Simulation summary

Within PBEsol, Ta$_5$NbN$_3$ (space group Cm, monoclinic) is found to have a unit-cell volume of 236.3 Å³ and a number of formula units Z of 2.
Within MACE-MPA-0 (machine-learned potential), Ag$_5$Sn (space group R32, rhombohedral) is found to have a unit-cell volume (hexagonal axes) of 341.3 Å³ and a number of formula units Z of 3.